Calculated properties

compound & space group & case & method & band-gap energy of the bands employed, from HSE06 with spin-orbit coupling (SOC) [eV] \\
\hline
TlInS2 & R-3m & temperature: 600, bands: hse06, carriers: electrons, doping: 19 & r2SCAN's bands fitted to HSE06's (with spin-orbit coupling) & 1.21 \\
ordered PbTe$_{0.5}$Se$_{0.5}$ & R$\bar{3}$m, no. 166 & temperature: 900, bands: hse06, carriers: electrons, doping: 19 & r2SCAN's bands fitted to HSE06's (with spin-orbit coupling) & 0.21 \\
Ga2Te5 & I4/m & temperature: 600, bands: hse06, carriers: holes, doping: 19 & r2SCAN's bands fitted to HSE06's (with spin-orbit coupling) & 1.44 \\
SnHgTl$_{2}$Te$_{4}$ & I$\bar{4}$2m & - & r2SCAN's bands fitted to HSE06's (with spin-orbit coupling) & 0.38 \\